DFT results

[r2SCAN+rVV10] FeSn3Te in Pm-3m, No. 221: electric field gradient Vzz at Fe = 0.00 ×10²¹ V/m², electric field gradient Vzz at Sn = -57.0 ×10²¹ V/m², η of the EFG at Sn = 0.00, electric field gradient Vzz at Te = 0.00 ×10²¹ V/m²